Simulation summary

- tetragonal BaCu2Sb2 [I4/mmm]: DFT (r2SCAN) unscreened free-electron (Drude) plasma energy 3.72 eV, minimum principal-axis bare plasma energy ħω_p,min 1.68 eV, lowest plasmon excitation energy 12.47 eV, opaque-surface solar absorptance α_sol 51 %, visible transmittance T_vis at a film thickness of 10 nm 27 %, width of the hyperbolic frequency range 0.15 eV
- monoclinic BaCuBe2F8 [C2/m]: r²SCAN+U E_hull 37 meV atom⁻¹, crystal density 3.86 g/cm³